Computed values

Task: estimate the DFT (PBE) result for MoAl [P4/nmm, tetragonal].
Answer: E_form -0.22 eV/atom

Q: What does DFT (PBEsol) give for Cs4HF3 [Pm-3m, cubic]?
A: The calculated band gap Eg is 2.63 eV.

Task: estimate the DFT (r2SCAN) result for RbMnFeS3 [C2221].
Answer: max. atomic moment 4.16 μB, magnetisation μ0M 0.00 T and energy advantage of parallel spin alignment over the best alternative arrangement -295 meV per magnetic atom

Q: What does HSE06+D3 give for NOF [Pnma, orthorhombic]?
A: The E_form is -0.40 eV/atom.

Task: estimate the DFT (r2SCAN) result for KSe3Br [R3m, rhombohedral] (remark: doubtful).
Answer: E_form -0.46 eV/atom

Q: What does DD-RSH-CAM with spin-orbit coupling give for KSnCl3 [P2_12_12_1, orthorhombic]?
A: The calculated band gap Eg is 5.25 eV.

Task: estimate the DFT (r2SCAN) result for KBaFe4O8 [R3, rhombohedral].
Answer: mean atomic volume 14.9 Å³/atom

Q: What does PBEsol+DMFT at 600 K give for Mg4MnO5 [I4/m, tetragonal] (double counting: following, kelvin: 600)?
A: The magnetic-ion character at the poorer band edge in DMFT, set to 0 if gapless or if a wide band determines the gap is 0.0 % and the mean long-time local moment on manganese in dynamical mean-field theory is 4.8 μB.

Q: What does r²SCAN+rVV10 give for CsZnBr3 [Pm-3m, cubic]?
A: The calculated dE_g/d ln V is -2.36 eV, the bandgap shift per unit pressure is 65.1 meV per GPa and the calculated hydrostatic deformation potential of the lowest direct gap (dE_g^dir/dlnV) is -2.40 eV.

Task: estimate the DFT-LDA result for SrCaTe2 [P4/mmm, tetragonal].
Answer: calculated band gap Eg 1.31 eV

Task: estimate the PBEsol+DMFT at 600 K result for NaMoO3 [R-3] (double counting: following, kelvin: 600).
Answer: magnetic-ion character at the poorer band edge in DMFT, set to 0 if gapless or if a wide band determines the gap 0.0 %

Q: What does hybrid DFT (HSE06) give for Tl2TiBr6 [P21/c]?
A: The calculated band gap Eg is 2.30 eV.

Q: What does DFT (r2SCAN) give for Ti4Al2CN [P-3m1, trigonal]?
A: The calculated band gap Eg is 0.00 eV.

Task: estimate the PBE+D3 result for Mg5S4Se [R3m, rhombohedral].
Answer: calculated band gap Eg 2.50 eV

Q: What does PET-OMAD-S (machine-learned potential) give for ZnCdS2 [P-4m2, tetragonal]?
A: The transverse elastic wave velocity in the polycrystal is 2.303 km s⁻¹ and the Debye temperature from elastic constants is 275.3 K.

Q: What does DFT (r2SCAN) give for YPt2Pb [P6_3/mmc, hexagonal]?
A: The theoretical density is 13.53 g/cc, the crystal binding energy relative to isolated atoms is 5.44 eV/atom and the electronic density of states at the Fermi level N(EF) is 0.48 per eV per atom.

Task: estimate the PET-MAD, anharmonic (SCPH), on a structure that the potential relaxed and DFT didn't result for RbMgSb [P63/mmc] (temperature: 300).
Answer: MLIP-based SCPH lowest static phonon frequency of the superlattice at room temperature 26 cm^-1, static-limit frequency of the lowest-lying mode that doubles the unit cell, from SCPH at room temperature with a machine-learned force field 26 cm^-1, anharmonicity metric σA (MLFF-based SCPH, T = 300 K) 0.25, vibrational free energy F_vib at room temperature (SCPH, ML potential) -54.2 meV/atom and dynamical stabilization temperature (SCPH, machine-learned potential) 0.0 K

Q: What does DFT (r2SCAN) give for TaIr [I4_1/amd, tetragonal]?
A: The theoretical density is 19.46 g/cc, the energy relative to competing phases is 78 meV/atom, the crystal binding energy relative to isolated atoms is 8.11 eV/atom and the electronic density of states at the Fermi level N(EF) is 0.52 per eV per atom.

Task: estimate the DFT (r2SCAN) result for cubic antiperovskite MgNi3C.
Answer: theoretical density 6.51 g/cc, energy relative to competing phases 53 meV/atom, crystal binding energy relative to isolated atoms 4.77 eV/atom and electronic density of states at the Fermi level N(EF) 0.96 per eV per atom

Task: estimate the hybrid DFT (HSE06) result for Ga2Al3As5 [I-4m2, tetragonal].
Answer: calculated minimum direct band gap 1.815 eV

Q: What does PET-OMAD-S (machine-learned potential) give for GaAl3N4 [P-4m2, tetragonal] (under uniaxial strain of +2% in the [001] direction)?
A: The softest optical mode frequency at q = 0 (negative if unstable) is 172.4 cm^-1.

Task: estimate the DFT (r2SCAN) result for a neutral aluminum vacancy defect (VAl) in w-AlN (36-atom simulation cell) (remark: doubtful).
Answer: largest atomic spin magnetic moment 0.464 μB

Task: estimate the DFT (PBE) result for BaOs2P2 [I4/mmm, tetragonal].
Answer: mean atomic volume 20.3 Å³/atom

Q: What does rev-vdW-DF2 give for Pb7PtI16 [P-1]?
A: The E_form is -0.54 eV/atom.

Task: estimate the DFT (r2SCAN) result for Cs3LuCl6 [Fm-3m, cubic].
Answer: theoretical density 3.32 g/cc, energy relative to competing phases 61 meV/atom and crystal binding energy relative to isolated atoms 3.83 eV/atom

Q: What does r²SCAN+rVV10 give for TaNSe [Pmmn]?
A: The theoretical density is 8.15 g/cc and the crystal binding energy relative to isolated atoms is 6.37 eV/atom.

Q: What does PBEsol, on the structure from HSE06 give for YAgO2 [R-3m, rhombohedral]?
A: The electronic dielectric constant calculated with PBEsol is 5.09.

Task: estimate the DFT (PBEsol) result for hcp Ti ((0001) plane strained biaxially by +1.6%).
Answer: softest optical mode frequency at q = 0 (negative if unstable) 132.8 cm^-1

Task: estimate the r²SCAN+rVV10 result for SnSbTe [P-3m1, trigonal].
Answer: mean atomic volume 30.4 Å³/atom

Experiment gives CdCO3 (R-3c) a density of 5.026 g/cm³ (hexagonal).
Q: What does DFT (r2SCAN) give for otavite (CdCO3)?
A: The theoretical density is 4.98 g/cc, the energy relative to competing phases is -186 meV/atom and the crystal binding energy relative to isolated atoms is 4.95 eV/atom.

Task: estimate the r²SCAN+rVV10 result for PbGeF6 [R-3, rhombohedral].
Answer: electron Fröhlich coupling constant α 6.71, Fröhlich hole–LO-phonon coupling constant α 12.42 and mode-averaged longitudinal polar-optical phonon energy 31 meV

Task: estimate the r²SCAN+rVV10 result for Zn3Se2Br2 [P-4m2, tetragonal].
Answer: average electron effective mass 0.21 m_0